Simulation summary

crystal	symmetry	method	remark	result
Hg3ZnS4	Amm2	PBEsol	-	conventional cell volume (16 atoms) 381.2 Å³
HgF₂ (mercuric fluoride)	Pnma	r2SCAN+SOC	-	conventional cell volume (Z = 4) 155.3 Å³
La2NiCrO6	P21/c	r2SCAN	-	conventional cell volume 234.2 Å³; number of formula units Z 2
Rb2CuCl4	Cmce	r2SCAN	-	conventional cell volume 800.5 Å³; number of formula units Z 4; volume per atom 28.59 Å³
Mg-Sc-Cu compound Mg₂ScCu	I4/mmm	PBEsol	-	conventional cell volume (16 atoms) 306.4 Å³
Zr-Ta-Ga compound ZrTa₃Ga₂	Fmm2	PET-OMat-S (machine-learned potential)	-	conventional cell volume 427.8 Å³; number of formula units Z 4
chalcopyrite silver aluminum sulfide	-	PBE+D3(BJ)	-	conventional cell volume 338.7 Å³; number of atoms in the cell 16; volume per atom 21.17 Å³
Si₈Ge₃C₃Sn₂	Pm	r2SCAN	-	conventional cell volume (16 atoms) 286.8 Å³
titanium niobium oxide (TiNbO₄)	Cmmm	SevenNet-l3i5 (machine-learned potential)	-	conventional cell volume (Z = 2) 137.8 Å³; volume per atom 11.48 Å³
rhodium gallium germanide (Rh₃Ga₅Ge₂)	I4̄3m	r2SCAN	-	conventional cell volume (Z = 4) 654.0 Å³
AgKBrI	R3m	PBE	-	conventional cell volume (hexagonal axes, Z = 3) 404.6 Å³
Sr2GdTaO6	P21/c	r2SCAN	-	conventional cell volume 287.0 Å³; number of atoms in the cell 20
Sr2MgAs2	Cmc21	PBEsol	-	conventional cell volume 560.9 Å³; number of atoms in the cell 20; volume per atom 28.04 Å³
calcium titanium chloride (CaTiCl₆)	R3̄	r2SCAN	-	conventional cell volume (hexagonal axes) 607.4 Å³; number of formula units Z 3
Ir-Co-Ru compound Ir₄CoRu₄	Imm2	PET-OMat-S (machine-learned potential)	-	conventional cell volume 247.9 Å³; number of atoms in the cell 18; volume per atom 13.77 Å³
Ti2Os	P-3m1	r2SCANh	-	conventional cell volume (Z = 1) 45.63 Å³
Hf-Pd-In compound HfPdIn	Cmcm	r2SCAN	-	conventional cell volume (12 atoms) 228.0 Å³; volume per atom 19.00 Å³
InAlAsBi	P3m1	PET-MAD-S 1.6 (machine-learned potential)	-	conventional cell volume (4 atoms) 121.1 Å³; volume per atom 30.28 Å³
lead magnesium oxide (PbMg₂O₄)	Imma	r2SCAN	-	conventional cell volume 344.7 Å³; number of formula units Z 4
La-Ir-In compound La₅Ir₆In₁₁	Cmmm	r2SCAN	-	conventional cell volume (44 atoms) 1021 Å³
Al-Ta-Pt compound AlTaPt₂	Pmm2	r2SCAN	-	conventional cell volume (Z = 1) 62.43 Å³
yttrium copper chromium oxide (Y₂₄Cu₇CrO₄₈)	P1̄	r2SCAN+U	-	conventional cell volume 1033 Å³; number of atoms in the cell 80; volume per atom 12.91 Å³
nickel cobalt selenide (Ni₂CoSe₄)	Cm	r2SCAN+rVV10	-	conventional cell volume (Z = 2) 231.1 Å³; volume per atom 16.51 Å³
wurtzite-stannite Cu₂MgSiSe₄	-	r2SCAN	-	conventional cell volume 351.4 Å³; number of atoms in the cell 16
BiAsO₄ (bismuth arsenate)	Cmmm	MACE-MPA-0 (machine-learned potential)	-	conventional cell volume 159.4 Å³; number of formula units Z 2
FeIr3	P63/mmc	PET-OMat-S (machine-learned potential)	not the ground state	conventional cell volume (Z = 2) 111.0 Å³
Sc₂GeC	P6₃/mmc	r2SCAN	-	conventional cell volume 133.3 Å³; number of atoms in the cell 8
hexagonal Na3Sb	P63/mmc	LDA	-	conventional cell volume (Z = 2) 219.1 Å³; volume per atom 27.39 Å³
YLaCF	R3m	r2SCAN	-	conventional cell volume (hexagonal axes) 213.5 Å³; number of atoms in the cell 12
potassium cadmium arsenide (K₂Cd₃As₄)	Ibam	r2SCAN+rVV10	-	conventional cell volume (Z = 4) 961.6 Å³
Rb2WO2F4	C2/m	vdW-DF2	-	conventional cell volume 317.1 Å³; number of formula units Z 2; volume per atom 17.62 Å³
Pt-Au-Ag compound PtAu₅Ag₄	P4/mmm	r2SCAN	-	conventional cell volume (Z = 1) 171.4 Å³